Simulation summary

At the r²SCAN level, neutral H_i in ScZr4 (C2/m) (Sc-rich limit, 30-atom supercell) shows an E_f of -0.8 eV.
At the GGA-PBEsol level, neutral Bi_Pd (site 3 of 5) in Pd12Zn3Bi (P4/mmm) (32-atom supercell, elemental reference states) shows an E_f of 0.0 eV.